Crystal, Space group, Method, Result
Mn2Pd8Pt, C2/m, r²SCAN, average Bader volume of Mn 10.9 Å3; average Bader volume of Pd 15.6 Å3; average Bader volume of Pt 17.2 Å3
Ba2Au4ZnIn3, "P-4m2, tetragonal", r²SCAN, average Bader volume of Ba 27.3 Å3; average Bader volume of Au 29.2 Å3; average Bader volume of Zn 18.1 Å3; average Bader volume of In 22.2 Å3
Na5Fe3F14, "P2_1/c, monoclinic", r2SCAN+U, average Bader volume of Na 8.7 Å3; average Bader volume of Fe 7.1 Å3; average Bader volume of F 15.3 Å3
NaGdTe2, "R-3m, rhombohedral", r2SCAN+rVV10, average Bader volume of Na 10.1 Å3; average Bader volume of Gd 18.8 Å3; average Bader volume of Te 48.8 Å3
Pd3Cu5, "Cmmm, orthorhombic", r²SCAN, average Bader volume of Pd 15.5 Å3; average Bader volume of Cu 11.3 Å3
InPaGe2O8, I-4m2, r²SCAN, average Bader volume of In 11.1 Å3; average Bader volume of Pa 14.5 Å3; average Bader volume of Ge 8.0 Å3; average Bader volume of O 13.9 Å3
Ba8Bi4H2O, "I4/mmm, tetragonal", r2SCAN+rVV10, average Bader volume of Ba 29.9 Å3; average Bader volume of Bi 60.4 Å3; average Bader volume of O 17.4 Å3; average Bader volume of H 11.6 Å3
Y3Pd5Ga6, "Pmmn, orthorhombic", r²SCAN, average Bader volume of Y 15.3 Å3; average Bader volume of Pd 21.4 Å3; average Bader volume of Ga 16.3 Å3
CsCuSb2Cl8, P-1, r2SCAN+rVV10, average Bader volume of Cs 37.8 Å3; average Bader volume of Cu 20.3 Å3; average Bader volume of Sb 21.0 Å3; average Bader volume of Cl 31.8 Å3
RbAgRhF6, P312, r²SCAN, average Bader volume of Rb 27.6 Å3; average Bader volume of Ag 20.7 Å3; average Bader volume of Rh 10.7 Å3; average Bader volume of F 16.2 Å3
CaMgAg, "C2/m, monoclinic", r²SCAN, average Bader volume of Ca 16.3 Å3; average Bader volume of Mg 18.0 Å3; average Bader volume of Ag 42.0 Å3
Yb2Zn(SO4)2(TeO3)2, P-1, r²SCAN, average Bader volume of Yb 12.2 Å3; average Bader volume of Zn 8.5 Å3; average Bader volume of Te 20.6 Å3; average Bader volume of S 3.5 Å3; average Bader volume of O 15.5 Å3